First-principles data

r2SCAN+rVV10 with HSE06 band edges gives a Cu_i center in WO(P2O7) [C2/m] (at the allowed chemical potentials that minimize its formation energy) (remark: further charges may be stable) an energy of formation for net charge +2 with the electron chemical potential at the VBM of -4.03 eV, an energy of formation for net charge +1 with the electron chemical potential at the VBM of -2.33 eV and an energy of formation for net charge 0 with the electron chemical potential at the VBM of 0.56 eV. r2SCAN+rVV10 with HSE06 band edges gives a Cr_i center in rhombohedral Sb2Te3 (at the allowed chemical potentials that minimize its formation energy) (remark: further charges may be stable) an energy of formation for net charge +4 with the electron chemical potential at the VBM of 1.74 eV, an energy of formation for net charge +3 with the electron chemical potential at the VBM of 1.41 eV, an energy of formation for net charge +2 with the electron chemical potential at the VBM of 1.21 eV and an energy of formation for net charge +1 with the electron chemical potential at the VBM of 1.21 eV. r2SCAN with HSE06 band edges gives an Al_Zn center in ordered Hg0.5Cd0.25Zn0.25S [I-42m] (at the allowed chemical potentials that minimize its formation energy) an energy of formation for net charge +1 with the electron chemical potential at the VBM of -1.22 eV and an energy of formation for net charge 0 with the electron chemical potential at the VBM of 0.14 eV. r2SCAN with HSE06 band edges gives a Cl_O center in ZrP2O7 [Pnnm] (8h site at (0.2, 0.93, 0.27), under the most favorable growth conditions for the defect) (remark: The perfect crystal gains by a distortion that a defect or a carrier set off in another calculation, so it is probably unstable at 0 K, and these numbers are for the undistorted form) an energy of formation for net charge +1 with the electron chemical potential at the VBM of -2.52 eV, an energy of formation for net charge 0 with the electron chemical potential at the VBM of 2.19 eV and an energy of formation for net charge -1 with the electron chemical potential at the VBM of 5.52 eV. r2SCAN with HSE06 band edges gives an As_Si center in thortveitite-type Y2Si2O7 (at the allowed chemical potentials that minimize its formation energy) an energy of formation for net charge +1 with the electron chemical potential at the VBM of -2.22 eV, an energy of formation for net charge 0 with the electron chemical potential at the VBM of 1.96 eV, an energy of formation for net charge -1 with the electron chemical potential at the VBM of 5.42 eV, an energy of formation for net charge -2 with the electron chemical potential at the VBM of 11.81 eV and an energy of formation for net charge -3 with the electron chemical potential at the VBM of 17.14 eV. r2SCAN with HSE06 band edges gives Mg on In's site in Sr2InTaO6 [P21/c] (in the growth that favours it most) an energy of formation for net charge -1 with the electron chemical potential at the VBM of 2.12 eV. r2SCAN with HSE06 band edges predicts that Ni on Cu's site in YCuSe2 [C2/m] (in the growth that favours it most) has an energy of formation for net charge +1 with the electron chemical potential at the VBM of 0.22 eV, an energy of formation for net charge 0 with the electron chemical potential at the VBM of 0.72 eV and an energy of formation for net charge -1 with the electron chemical potential at the VBM of 1.86 eV. r2SCAN with HSE06 band edges predicts that a Be_Al center in alpha-quartz-type AlPO4 (at the allowed chemical potentials that minimize its formation energy) (remark: further charges may be stable) has an energy of formation for net charge 0 with the electron chemical potential at the VBM of 1.25 eV and an energy of formation for net charge -1 with the electron chemical potential at the VBM of 3.84 eV. r2SCAN+rVV10 with HSE06 band edges predicts that a V_H center in C4H5AgN2 [P21/c] (position 4e, fractional coordinates 0.16, 0.48, 0.11, with the crystal's decomposition phases as atomic reservoirs) has an energy of formation for net charge +1 with the electron chemical potential at the VBM of 0.66 eV, an energy of formation for net charge 0 with the electron chemical potential at the VBM of 1.18 eV and an energy of formation for net charge -1 with the electron chemical potential at the VBM of 4.45 eV. r2SCAN with HSE06 band edges gives a Cr_Li center in Li5La5Si4N12 [P-4b2] (Wyckoff position 2c at (0, 0.5, 0), growth conditions giving the defect its lowest formation energy) an energy of formation for net charge +5 with the electron chemical potential at the VBM of -4.48 eV, an energy of formation for net charge +4 with the electron chemical potential at the VBM of -4.45 eV, an energy of formation for net charge +3 with the electron chemical potential at the VBM of -4.15 eV, an energy of formation for net charge +2 with the electron chemical potential at the VBM of -2.92 eV, an energy of formation for net charge +1 with the electron chemical potential at the VBM of -1.15 eV and an energy of formation for net charge 0 with the electron chemical potential at the VBM of 1.26 eV. r2SCAN with HSE06 band edges gives a La_Sn center in rutile SnO2 (at the allowed chemical potentials that minimize its formation energy) (remark: further charges may be stable) an energy of formation for net charge +1 with the electron chemical potential at the VBM of 4.22 eV, an energy of formation for net charge 0 with the electron chemical potential at the VBM of 4.14 eV and an energy of formation for net charge -1 with the electron chemical potential at the VBM of 5.09 eV. r2SCAN with HSE06 band edges gives a Si_B center in Ca3B2N4 [Pnnm] (8h site at (0.24, 0.0, 0.26), under the most favorable growth conditions for the defect) (remark: further charges may be stable) an energy of formation for net charge +1 with the electron chemical potential at the VBM of 0.17 eV and an energy of formation for net charge -1 with the electron chemical potential at the VBM of 4.85 eV. r2SCAN with HSE06 band edges predicts that a H_i center in Sc6WO12 [R-3] (at the allowed chemical potentials that minimize its formation energy) has an energy of formation for net charge +1 with the electron chemical potential at the VBM of -1.95 eV, an energy of formation for net charge 0 with the electron chemical potential at the VBM of 1.73 eV and an energy of formation for net charge -1 with the electron chemical potential at the VBM of 5.44 eV. r2SCAN with HSE06 band edges predicts that an Al_Zn center in BaZn(BO3)F [P-6] (at the allowed chemical potentials that minimize its formation energy) has an energy of formation for net charge +1 with the electron chemical potential at the VBM of -2.99 eV and an energy of formation for net charge -1 with the electron chemical potential at the VBM of 6.95 eV. r2SCAN with HSE06 band edges gives a La_Ca center in CaBi2HfO6 [R3] (at the allowed chemical potentials that minimize its formation energy) an energy of formation for net charge +1 with the electron chemical potential at the VBM of -1.61 eV, an energy of formation for net charge 0 with the electron chemical potential at the VBM of 1.65 eV and an energy of formation for net charge -1 with the electron chemical potential at the VBM of 4.62 eV. r2SCAN+rVV10 with HSE06 band edges predicts that O on S's site in Rb2Pt3S4 [Fmmm] (in the growth that favours it most) has an energy of formation for net charge +1 with the electron chemical potential at the VBM of 1.56 eV, an energy of formation for net charge 0 with the electron chemical potential at the VBM of 1.65 eV, an energy of formation for net charge -1 with the electron chemical potential at the VBM of 3.92 eV and an energy of formation for net charge -2 with the electron chemical potential at the VBM of 6.34 eV. r2SCAN with HSE06 band edges predicts that a Zr_i center in zircon (ZrSiO4) (at the allowed chemical potentials that minimize its formation energy) has an energy of formation for net charge +4 with the electron chemical potential at the VBM of -8.38 eV, an energy of formation for net charge +3 with the electron chemical potential at the VBM of -5.61 eV, an energy of formation for net charge +2 with the electron chemical potential at the VBM of -1.93 eV, an energy of formation for net charge +1 with the electron chemical potential at the VBM of 2.72 eV, an energy of formation for net charge 0 with the electron chemical potential at the VBM of 7.91 eV and an energy of formation for net charge -1 with the electron chemical potential at the VBM of 13.73 eV. r2SCAN with HSE06 band edges predicts that a Ta_i center in orthorhombic BiTaO4 (at the allowed chemical potentials that minimize its formation energy) (remark: further charges may be stable) has an energy of formation for net charge +5 with the electron chemical potential at the VBM of -9.84 eV, an energy of formation for net charge +4 with the electron chemical potential at the VBM of -6.50 eV, an energy of formation for net charge +3 with the electron chemical potential at the VBM of -3.68 eV and an energy of formation for net charge +1 with the electron chemical potential at the VBM of 2.29 eV. r2SCAN with HSE06 band edges predicts that a Ti_i center in rhombohedral BaTiO3 (at the allowed chemical potentials that minimize its formation energy) (remark: further charges may be stable) has an energy of formation for net charge +4 with the electron chemical potential at the VBM of -7.71 eV and an energy of formation for net charge +3 with the electron chemical potential at the VBM of -5.45 eV. r2SCAN+rVV10 with HSE06 band edges gives a S_F center in L-SbOF (at the allowed chemical potentials that minimize its formation energy) (remark: further charges may be stable) an energy of formation for net charge +1 with the electron chemical potential at the VBM of 0.70 eV, an energy of formation for net charge 0 with the electron chemical potential at the VBM of 1.29 eV and an energy of formation for net charge -1 with the electron chemical potential at the VBM of 2.56 eV. r2SCAN with HSE06 band edges gives a Zr_i center in ordered Hf0.25Zr0.75O2 [P1] (at the allowed chemical potentials that minimize its formation energy) (remark: further charges may be stable) an energy of formation for net charge +3 with the electron chemical potential at the VBM of -5.85 eV, an energy of formation for net charge +2 with the electron chemical potential at the VBM of -2.49 eV, an energy of formation for net charge +1 with the electron chemical potential at the VBM of 1.14 eV and an energy of formation for net charge 0 with the electron chemical potential at the VBM of 5.11 eV. r2SCAN+rVV10 with HSE06 band edges gives a V_Cu center in C11H10Cu2I2N2S [P-1] (Wyckoff 2i, x = 0.43, y = 0.41, z = 0.08, at equilibrium with the decomposition phases) an energy of formation for net charge 0 with the electron chemical potential at the VBM of 1.60 eV and an energy of formation for net charge -1 with the electron chemical potential at the VBM of 1.92 eV. r2SCAN with HSE06 band edges gives a Cl_O center in sillimanite (Al2SiO5) (Wyckoff position 4c at (0.0, 0.25, 0.52), growth conditions giving the defect its lowest formation energy) an energy of formation for net charge +1 with the electron chemical potential at the VBM of -3.05 eV and an energy of formation for net charge -1 with the electron chemical potential at the VBM of 7.79 eV. r2SCAN with HSE06 band edges predicts that O vacancy in Ag2TeO3 [P21/c] (site 4e at 0.14 0.61 0.63, in equilibrium with the phases into which the crystal would decompose) (remark: further charges may be stable; From another starting structure this defect rearranged the whole cell, so a lower form exists, its energies are upper limits, and its levels may be wrong) has an energy of formation for net charge +2 with the electron chemical potential at the VBM of -0.18 eV, an energy of formation for net charge +1 with the electron chemical potential at the VBM of 0.61 eV and an energy of formation for net charge 0 with the electron chemical potential at the VBM of 1.73 eV. r2SCAN with HSE06 band edges predicts that a V_O center in celsian-type BaAl2Ge2O8 (Wyckoff site 8f, x = 0.05, y = 0.12, z = 0.99, optimal growth conditions for forming this defect) (remark: further charges may be stable) has an energy of formation for net charge +1 with the electron chemical potential at the VBM of -0.41 eV and an energy of formation for net charge 0 with the electron chemical potential at the VBM of 1.51 eV. r2SCAN+rVV10 with HSE06 band edges gives S vacancy in Cu2Al2Te3S [C2] (in the growth that favours it most) an energy of formation for net charge 0 with the electron chemical potential at the VBM of 2.02 eV, an energy of formation for net charge -1 with the electron chemical potential at the VBM of 3.42 eV, an energy of formation for net charge -2 with the electron chemical potential at the VBM of 5.20 eV and an energy of formation for net charge -3 with the electron chemical potential at the VBM of 7.93 eV. r2SCAN with HSE06 band edges predicts that interstitial H in 4H-SiC [P63mc] (in the growth that favours it most) has an energy of formation for net charge +1 with the electron chemical potential at the VBM of 1.35 eV, an energy of formation for net charge 0 with the electron chemical potential at the VBM of 3.75 eV and an energy of formation for net charge -1 with the electron chemical potential at the VBM of 5.00 eV. r2SCAN with HSE06 band edges predicts that a Ho_Cs center in NH4CsF2 [Pnma] (reservoirs: phases into which the host would decompose) (remark: further charges may be stable) has an energy of formation for net charge +2 with the electron chemical potential at the VBM of -7.85 eV and an energy of formation for net charge +1 with the electron chemical potential at the VBM of -2.26 eV. r2SCAN with HSE06 band edges predicts that a F_S center in TlAlGeS3 [P21/m] (Wyck. 2e, frac. coords 0.59 0.25 0.91, defect's lowest-energy growth limit) has an energy of formation for net charge +1 with the electron chemical potential at the VBM of 0.86 eV and an energy of formation for net charge 0 with the electron chemical potential at the VBM of 1.84 eV. r2SCAN with HSE06 band edges gives a P_Ge center in ordered Ge0.1875Si0.8125 [P1] (1a site, fractional coordinates 0, 0, 0, growth limit where the defect forms most readily) (remark: further charges may be stable) an energy of formation for net charge +1 with the electron chemical potential at the VBM of -0.25 eV and an energy of formation for net charge 0 with the electron chemical potential at the VBM of 0.83 eV. r2SCAN with HSE06 band edges gives a Hg_i center in ordered Mg0.75Hg0.25O [Cmmm] (reservoirs: phases into which the host would decompose) (remark: further charges may be stable) an energy of formation for net charge +2 with the electron chemical potential at the VBM of 3.67 eV. r2SCAN with HSE06 band edges predicts that an Ag_i center in Ag3Cu3P2S8 [P1] (at the allowed chemical potentials that minimize its formation energy) (remark: further charges may be stable) has an energy of formation for net charge +1 with the electron chemical potential at the VBM of 0.31 eV, an energy of formation for net charge 0 with the electron chemical potential at the VBM of 2.25 eV and an energy of formation for net charge -1 with the electron chemical potential at the VBM of 4.08 eV.